Calculated properties

Task: estimate the DFT-r2SCAN result for NaAlSe2 in I-42d.
Answer: net magnetic moment μ 0.00 Bohr magnetons per atom

Q: What does r2SCAN+rVV10 give for Li2PdH2 in I4/mmm?
A: The net magnetic moment μ is 0.00 Bohr magnetons per atom.

Q: What does DFT-r2SCAN give for Mn<sub>5</sub>Ni<sub>8</sub>Ge<sub>3</sub> in Pm-3m, #221 (remark: the magnetic order is undecided)?
A: The net magnetic moment μ is 1.45 Bohr magnetons per atom.

Q: What does r2SCAN+U give for PbCo<sub>15</sub>(CO<sub>3</sub>)<sub>16</sub> in R-3, #148?
A: The net magnetic moment μ is 0.04 Bohr magnetons per atom.

Task: estimate the DFT-PBEsol result for SrLaAlGeO<sub>6</sub> in P4mm, #99.
Answer: net magnetic moment μ 0.00 Bohr magnetons per atom

Task: estimate the r2SCAN+U result for Na2Li2NiF6 in P-31m.
Answer: net magnetic moment μ 0.18 Bohr magnetons per atom

Task: estimate the AM05 result for BaLaCoO4 in I4mm.
Answer: net magnetic moment μ 0.35 Bohr magnetons per atom

Q: What does DFT-r2SCAN give for AuHf<sub>8</sub>Ti<sub>15</sub>O<sub>48</sub> in Cm, #8 (remark: the magnetic order is undecided)?
A: The net magnetic moment μ is 0.01 Bohr magnetons per atom.

Task: estimate the DFT-r2SCAN result for Zr<sub>4</sub>CuO<sub>2</sub> in P6<sub>3</sub>/mmc, #194.
Answer: net magnetic moment μ 0.00 Bohr magnetons per atom

Q: What does v2-sregTM give for La2MnZnN in P4/mmm?
A: The net magnetic moment μ is 0.00 Bohr magnetons per atom.

Q: What does DFT-r2SCAN give for Ba<sub>5</sub>Al<sub>6</sub> in P-6m2, #187?
A: The net magnetic moment μ is 0.08 Bohr magnetons per atom.

Q: What does r2SCANh give for NaMg<sub>3</sub>(HAsO<sub>4</sub>)<sub>2</sub>(AsO<sub>4</sub>) in C2/c, #15?
A: The net magnetic moment μ is 0.00 Bohr magnetons per atom.

Q: What does DFT-r2SCAN give for ScV<sub>4</sub>Si<sub>3</sub> in Amm2, #38?
A: The net magnetic moment μ is 0.02 Bohr magnetons per atom.

Task: estimate the DFT-r2SCAN result for RbAsOF2 in P212121.
Answer: net magnetic moment μ 0.00 Bohr magnetons per atom

Task: estimate the r2SCAN+U result for NaFeGe<sub>2</sub>O<sub>6</sub> in C2/c, #15.
Answer: net magnetic moment μ 0.00 Bohr magnetons per atom

Task: estimate the DFT-r2SCAN result for CaGdLuO4 in Pnma (remark: the magnetic order is undecided).
Answer: net magnetic moment μ 1.00 Bohr magnetons per atom